DFT results

Within r2SCAN meta-GGA, NiAs-type TiSb (P63/mmc) is found to have an imaginary part of the dielectric constant due to interband transitions at 0.5 eV of 43, an imaginary part of the dielectric constant due to interband transitions at 0.75 eV of 26, an imaginary part of the dielectric constant due to interband transitions at 1 eV of 20, an imaginary part of the dielectric constant due to interband transitions at 1.25 eV of 18, an imaginary part of the dielectric constant due to interband transitions at 1.5 eV of 15 and an imaginary part of the dielectric constant due to interband transitions at 2 eV of 18.
ScCu2Zn5 (Immm) was studied in r2SCAN meta-GGA, where its imaginary part of the dielectric constant due to interband transitions at 3 eV equals 15 and its imaginary part of the dielectric constant due to interband transitions at 5 eV equals 4.8.
Sr2Pd7ZnP3 (I-4m2) was studied in r2SCAN meta-GGA, where its imaginary part of the dielectric constant due to interband transitions at 3 eV equals 9.4 and its imaginary part of the dielectric constant due to interband transitions at 5 eV equals 5.2.
Within r2SCAN+rVV10, Sc3Sb2Te (Immm, No. 71) is found to have an imaginary part of the dielectric constant due to interband transitions at 3 eV of 13 and an imaginary part of the dielectric constant due to interband transitions at 5 eV of 7.4.
Ni5Co (Cmmm, No. 65) was studied in r2SCAN meta-GGA, where its imaginary part of the dielectric constant due to interband transitions at 3 eV equals 12 and its imaginary part of the dielectric constant due to interband transitions at 5 eV equals 3.7.
Within r2SCAN meta-GGA, CrMoSi4 (P4/mmm, No. 123) is found to have an imaginary part of the dielectric constant due to interband transitions at 0.5 eV of 2.9, an imaginary part of the dielectric constant due to interband transitions at 0.75 eV of 5.0, an imaginary part of the dielectric constant due to interband transitions at 1 eV of 7.6, an imaginary part of the dielectric constant due to interband transitions at 1.25 eV of 7.3, an imaginary part of the dielectric constant due to interband transitions at 1.5 eV of 8.1 and an imaginary part of the dielectric constant due to interband transitions at 2 eV of 8.9.
Within r2SCAN meta-GGA, Sn8PdCa4 (Pmm2, No. 25) is found to have an imaginary part of the dielectric constant due to interband transitions at 0.5 eV of 119, an imaginary part of the dielectric constant due to interband transitions at 0.75 eV of 70, an imaginary part of the dielectric constant due to interband transitions at 1 eV of 47, an imaginary part of the dielectric constant due to interband transitions at 1.25 eV of 30, an imaginary part of the dielectric constant due to interband transitions at 1.5 eV of 19 and an imaginary part of the dielectric constant due to interband transitions at 2 eV of 11.
Within r2SCAN meta-GGA, Sn4Ni4Y3 (Immm, No. 71) is found to have an imaginary part of the dielectric constant due to interband transitions at 3 eV of 11 and an imaginary part of the dielectric constant due to interband transitions at 5 eV of 9.1.